optB86b-vdW gives Mo<sub>3</sub>HfN<sub>2</sub> (P4mm) (remark: doubtful: it includes the strain energy of another functional's geometry) a formation energy of -0.8 eV per atom.